tetragonal LaC<sub>2</sub> (space group I4/mmm) was studied in PBEsol, where its cell volume (Z = 2) equals 98.90 Å³. LaEu<sub>2</sub>F<sub>7</sub> (space group Imm2) was studied in r2SCAN, where its cell volume (Z = 2) equals 294.4 Å³. Within HSE06, AgCu<sub>3</sub>Al<sub>3</sub> (space group I4mm) is found to have a cell volume of 196.1 Å³, a number of formula units Z of 2 and a volume per atom of 14.01 Å³. LaYCu<sub>2</sub>O<sub>4</sub> (space group C2/m) was studied in SevenNet-0 (machine-learned potential), where its cell volume equals 272.5 Å³, its number of formula units Z equals 2 and its volume per atom equals 17.03 Å³. cubic AlSb was studied in r²SCAN+rVV10, where its cell volume (8 atoms) equals 233.6 Å³ and its volume per atom equals 29.20 Å³. Within r2SCAN, MgCu<sub>2</sub> (space group P6<sub>3</sub>/mmc) is found to have a cell volume (12 atoms) of 168.4 Å³. Within r²SCAN+rVV10, monoclinic Ca2ThBr6 (space group #11) is found to have a cell volume of 575.1 Å³ and a number of atoms in the cell of 18. Within MACE-MPA-0 (machine-learned potential), Sr<sub>2</sub>NiGe (space group R3m) is found to have a cell volume (hexagonal axes) of 372.5 Å³ and a number of atoms in the cell of 12. Within r2SCAN, K<sub>3</sub>RbCl<sub>4</sub>F<sub>4</sub> (space group Amm2) is found to have a cell volume of 543.2 Å³ and a number of atoms in the cell of 24. CdTe (space group R-3m) was studied in r²SCAN+rVV10, where its cell volume (hexagonal axes) equals 442.2 Å³ and its number of atoms in the cell equals 12. Within PBEsol, CuSn<sub>4</sub> (space group P4/nbm) is found to have a cell volume (10 atoms) of 233.4 Å³. Ga2Al5P4As3 (space group R3m) was studied in r2SCAN, where its cell volume (hexagonal axes, Z = 3) equals 899.9 Å³.